Simulation summary

Compound; Space group; Case; Theory; Result
MgPd4Sn5; C2/m; -; r2SCAN; "energy above the convex hull 64 meV per atom; E_coh 3.86 eV per atom; total density of states (TDOS) at E_F 0.35 per eV per atom; γ_bare 8.3 mJ/(mol K²); crystallographic density D_x 8.47 g cm⁻³; formation enthalpy with spin-orbit coupling -0.408 eV per atom"
triclinic TmWO4Cl; P-1; -; r2SCAN; "vibrational entropy at 50 K 18.9 J/(mol K); vibrational entropy at 100 K 57.4 J/(mol K); vibrational entropy at 200 K 125.3 J/(mol K); vibrational entropy at 298 K 176.4 J/(mol K); vibrational entropy at 600 K 281.4 J/(mol K); vibrational entropy at 1000 K 366.1 J/(mol K)"
monoclinic Ba4Ag2Au5; P2/m; -; r2SCAN; "energy above the convex hull 47 meV per atom; E_coh 3.46 eV per atom; total density of states (TDOS) at E_F 0.29 per eV per atom; γ_bare 7.5 mJ/(mol K²); crystallographic density D_x 8.77 g cm⁻³; formation enthalpy with spin-orbit coupling -0.619 eV per atom"
tetragonal TiFe2In(110) slab; P4/mmm; 6.4 Å thick film; PBEsol+DMFT; Sommerfeld coefficient 46.68 mJ/(mol K²)
L12 VRh3; -; +1.5% axial strain in the [111] direction; PBEsol+DMFT; Sommerfeld coefficient 6.604 mJ/(mol K²)
Ba3Zn11; Immm; -; r2SCAN; "energy above the convex hull 88 meV per atom; E_coh 1.76 eV per atom; total density of states (TDOS) at E_F 0.49 per eV per atom; γ_bare 16.1 mJ/(mol K²); crystallographic density D_x 5.90 g cm⁻³"
orthorhombic Mg2(SeO3)F2; Pnma; -; r2SCAN; "C_v(50 K) 16.0 J/(mol K); C_v(100 K) 57.6 J/(mol K); C_v(200 K) 120.8 J/(mol K); C_v(298 K) 152.8 J/(mol K); C_v(600 K) 184.8 J/(mol K); C_v(1000 K) 193.6 J/(mol K)"
hexagonal AgCu2Ga; P-6m2; -; PBEsol; "lowest zone-center optical phonon frequency (negative if imaginary) 67.11 cm⁻¹; mean linear thermal expansivity at 300 K 18.23 10⁻⁶/K; in-plane (⊥ c) coefficient of linear thermal expansion at 300 K 17.57 10⁻⁶/K; linear expansion coefficient α_∥c at 300 K 19.54 10⁻⁶/K; Grüneisen parameter at 300 K 2.414; C_p at 300 K 100.48 J/(mol K)"